1. ScOCl (scandium oxide chloride) (space group Pmmn): r2SCAN+rVV10 unit cell volume 110.5 Å³, number of atoms in the cell 6, volume per atom 18.41 Å³
2. Ni5PdAgBi intermetallic (space group Amm2): DFT (PBEsol) unit cell volume (16 atoms) 211.8 Å³, volume per atom 13.23 Å³
3. In4As3Sb (space group Pmm2): PET-OMat-S (machine-learned potential) unit cell volume 250.4 Å³, number of formula units Z 1
4. Ba3Rh5Ir intermetallic (space group P-3m1): r2SCAN meta-GGA unit cell volume 365.0 Å³, number of formula units Z 2, volume per atom 20.28 Å³
5. FeIr2Mg3 (space group P4/mmm): DFT (PBEsol) (remark: not the ground state) unit cell volume 88.69 Å³, number of formula units Z 1, volume per atom 14.78 Å³
6. scandium bismuth selenide Sc4BiSe3 (space group Fmmm): DFT (PBEsol) unit cell volume (Z = 4) 685.2 Å³
7. Zn3Cd3S2Te4 (space group Pm): PET-MAD-S 1.6 (machine-learned potential) unit cell volume (12 atoms) 340.8 Å³
8. C16 FeZr2: DFT (PBEsol) unit cell volume (Z = 4) 215.6 Å³
9. HoMoB4 (space group Pbam): r2SCAN meta-GGA unit cell volume 251.3 Å³, number of atoms in the cell 24
10. hcp zinc metal: PET-OMAD-S (machine-learned potential) unit cell volume (2 atoms) 28.31 Å³
11. HfCo2SiGe (space group Cmcm): SevenNet-l3i5 (machine-learned potential) unit cell volume 278.7 Å³, number of formula units Z 4
12. indium gallium phosphide In3GaP4 (space group P-43m): LAK unit cell volume 201.4 Å³, number of atoms in the cell 8, volume per atom 25.17 Å³
13. Gd2(CN2)NI (space group Cmmm): r2SCAN meta-GGA unit cell volume 490.3 Å³, number of formula units Z 4
14. Sr3HfTi2O9 (space group P-3m1): r2SCAN meta-GGA unit cell volume 188.7 Å³, number of formula units Z 1, volume per atom 12.58 Å³
15. Ti3Ga2 intermetallic (space group P4/mbm): r2SCAN meta-GGA unit cell volume (10 atoms) 164.6 Å³
16. DyPd2In (space group Fm-3m): r2SCAN meta-GGA unit cell volume (Z = 4) 308.1 Å³
17. IrCo4NiGa2 intermetallic (space group R-3m): SevenNet-l3i5 (machine-learned potential) unit cell volume (hexagonal axes) 288.3 Å³, number of atoms in the cell 24, volume per atom 12.01 Å³
18. strontium niobium molybdenum oxide Sr2NbMoO6 (space group P63/mmc): r2SCAN+rVV10 unit cell volume 523.2 Å³, number of formula units Z 4, volume per atom 13.08 Å³
19. ilmenite-type ZnTiO3 (space group R-3): PET-OMat-S+D3(BJ) (machine-learned potential) unit cell volume (hexagonal axes, Z = 6) 314.0 Å³, volume per atom 10.47 Å³
20. Al3P2Sb (space group P3m1): SevenNet-0 (machine-learned potential) unit cell volume (6 atoms) 139.7 Å³
21. W5Co3Pt2 intermetallic (space group P4/mmm): DFT-LDA unit cell volume (Z = 1) 134.1 Å³
22. AgPF6 (silver(I) hexafluorophosphate) (space group Fm-3m): r2SCAN meta-GGA unit cell volume 539.8 Å³, number of formula units Z 4
23. TaNi7 intermetallic (space group Fm-3m): r2SCAN meta-GGA unit cell volume 362.9 Å³, number of formula units Z 4
24. AuAg intermetallic (space group P-6m2): PET-MAD-S 1.6 (machine-learned potential) unit cell volume (2 atoms) 35.21 Å³
25. niobium selenide Nb5Se4 (space group I4/m): r2SCAN meta-GGA unit cell volume (18 atoms) 341.3 Å³
26. polar orthorhombic hafnium(IV) oxide (space group Pca21): DFT (PBE) unit cell volume 135.8 Å³, number of formula units Z 4
27. lithium vanadium molybdenum oxide LiVMoO6 (space group P21/m): r2SCAN+rVV10 unit cell volume (18 atoms) 206.3 Å³
28. Al2AsPO8 (space group I-4): MACE-MPA-0+D3(BJ) (machine-learned potential) unit cell volume 764.1 Å³, number of formula units Z 4, volume per atom 15.92 Å³
29. calcium silver oxide CaAg2O4 (space group I41/a): r2SCAN meta-GGA unit cell volume (Z = 4) 354.8 Å³, volume per atom 12.67 Å³
30. RhCo2Ni intermetallic (space group P3m1): PET-OMat-S (machine-learned potential) unit cell volume (4 atoms) 47.39 Å³
31. AlTiS3 (space group C2/m): r2SCAN+rVV10 unit cell volume 1446 Å³, number of formula units Z 16
32. LaPdCd (space group P-62m): r2SCAN meta-GGA unit cell volume 215.2 Å³, number of formula units Z 3